DFT results

InPdNiMg (F-43m, cubic) was studied in r2SCAN, where its elastic stiffness C11 equals 137 GPa, its elastic stiffness C12 equals 114 GPa and its elastic stiffness C44 equals 72.8 GPa.
kesterite-type SnZnCu2S4 was studied in r2SCAN, where its elastic stiffness C11 equals 102 GPa, its elastic stiffness C12 equals 64.0 GPa, its elastic stiffness C13 equals 64.7 GPa, its elastic stiffness C33 equals 104 GPa, its elastic stiffness C44 equals 45.0 GPa and its elastic stiffness C66 equals 44.4 GPa.